| Formula | Symmetry | Method | Result |
|---|---|---|---|
| Pd$_3$Mg$_2$Sb$_2$ | R3m, No. 160 | DFT (r2SCAN) | Pd 4d projected DOS at the Fermi level (states/eV per Pd atom) 0.28; Sb 5s projected DOS at the Fermi level (states/eV per Sb atom) 0.074; Sb 5p projected DOS at the Fermi level (states/eV per Sb atom) 0.66 |
| Ca8MgAu2 | C2/m | DFT (r2SCAN) | principal EFG component V$_{zz}$ at the Mg site -0.88 ×10²¹ V/m²; η of the EFG at Mg 0.40; size of the Mg NMR quadrupolar coupling C$_Q$ 4.22 MHz; highest NQR transition frequency for Mg 1.23 MHz |
| Hf3Mn2Rh | P4/mmm | DFT (r2SCAN) | Curie temperature 164 K; mean-field ordering temperature 199 K; Weiss temperature 199 K |
| Fe$_{10}$CoMg$_4$O$_{20}$ | C2/c, No. 15 | r2SCAN+U | B$_0$ 186 GPa |
| CrTiC$_2$ | P6$_3$/mmc, No. 194 | DFT (r2SCAN) | hyperbolic window width ΔE 0.00 eV; chroma 8; perceptual lightness L* 80; CIE a* -1; CIE b* 8.1; solar absorptance of a flat surface 42 % |
| CuNi$_4$U | F$\bar{4}$3m, No. 216 | DFT (r2SCAN) | maximum local magnetic moment 1.43 μ_B; μ_0M_s 0.12 T; abs(P(E$_F$)) 62 % |
| Cu$_2$Pt$_2$La$_3$Ge$_4$ | Immm, No. 71 | DFT (r2SCAN) | density of states at the Fermi level 0.66 per eV per atom |
| YLaB$_{12}$ | Fm$\bar{3}$m, No. 225 | DFT (r2SCAN) | B–B nearest-neighbor distance 1.64 Å; minimum lanthanum–boron bond distance d$_{min}$ 3.03 Å; minimum yttrium–boron bond distance d$_{min}$ 3.03 Å |